Simulation summary

When EuAgSF in P4/nmm is calculated with HSE12s, the cell volume V is 151.6 Å³, the number of atoms in the cell is 8 and the volume per atom is 18.95 Å³.
We ran optB88-vdW on rock-salt TaC in Fm-3m and found that its cell volume V is 89.84 Å³ and its number of atoms in the cell is 8.
When Sn₂Si₃GeSe₁₂ in P1 is calculated with PBEsol, the cell volume V is 486.1 Å³ and the number of atoms in the cell is 18.
When CsAgBr2 in P3221 is calculated with r2SCAN+rVV10, the cell volume V (12 atoms) is 459.4 Å³ and the volume per atom is 38.28 Å³.
We ran EAM (force field) on ZrMo₂ Laves phase and found that its cell volume V (24 atoms) is 434.1 Å³.
We ran SOGGA on AgCuCdGeSe4 in I-4 and found that its cell volume V is 381.4 Å³, its number of atoms in the cell is 16 and its volume per atom is 23.84 Å³.
We ran r2SCAN on Ca₂Rh₄GeP₃ in P4̄m2 and found that its cell volume V is 163.3 Å³ and its number of atoms in the cell is 10.
We ran SevenNet-l3i5 (machine-learned potential) on Sr3Sc2O6 in I4/mmm and found that its cell volume V (22 atoms) is 339.8 Å³.
When WSeS in C2/m is calculated with r2SCAN+rVV10, the cell volume V (36 atoms) is 700.9 Å³.
When the Ru-Sn compound RuSn in Pm3̄m is calculated with TM, the cell volume V is 32.79 Å³ and the number of atoms in the cell is 2.
We ran r2SCAN on the cesium gallium sulfide CsGaS₃ in Cc and found that its cell volume V is 608.6 Å³ and its number of formula units Z is 4.
When BaFeCO₂ in P4/mmm is calculated with rev-vdW-DF2, the cell volume V is 63.68 Å³ and the number of formula units Z is 1.
When the La-Pt-In-Sn compound La₃Pt₃InSn₂ in Amm2 is calculated with HSE06, the cell volume V is 426.5 Å³, the number of formula units Z is 2 and the volume per atom is 23.70 Å³.
We ran HSE03 on zircon-type HfSiO₄ and found that its cell volume V is 256.1 Å³ and its number of atoms in the cell is 24.
We ran MACE-MPA-0 (machine-learned potential) on the calcium scandium oxide Ca₂Sc₂O₅ in C2/m and found that its cell volume V (18 atoms) is 238.8 Å³.
We ran CHGNet 0.3.0 (machine-learned potential) on In₄Al₃P₅As₂ in R3m and found that its cell volume V (hexagonal axes, 42 atoms) is 1023 Å³.
When the Y-Ru-Pt compound Y₃Ru₂Pt in P4/mmm is calculated with PBEsol, the cell volume V is 116.3 Å³ and the number of formula units Z is 1.
We ran r2SCAN on Ba₂BiSbO₆ in R3̄ and found that its cell volume V (hexagonal axes, Z = 3) is 471.9 Å³ and its volume per atom is 15.73 Å³.
When Mg₂S₃O in P2₁ is calculated with PBEsol, the cell volume V is 193.4 Å³ and the number of atoms in the cell is 12.
We ran HSE06+D3(BJ) on ZrV₂S₃Se₃ in P3m1 and found that its cell volume V is 173.2 Å³ and its number of atoms in the cell is 9.
We ran MACE-MPA-0 (machine-learned potential) on the iridium cobalt silicide IrCoSi₂ in Pmc2₁ and found that its cell volume V (8 atoms) is 104.2 Å³.
We ran PET-MAD (a learned potential that was trained on r2SCAN), at its own relaxed structure and not DFT's on the rhodium germanide RhGe in Pnma and found that its cell volume V is 122.2 Å³ and its number of atoms in the cell is 8.
When BaZnMnN2 in P4/nmm is calculated with r2SCAN, the cell volume V is 145.9 Å³, the number of formula units Z is 2 and the volume per atom is 14.59 Å³.
When NaSi₆N₄ in Cc is calculated with r2SCAN, the cell volume V is 1196 Å³, the number of atoms in the cell is 88 and the volume per atom is 13.59 Å³.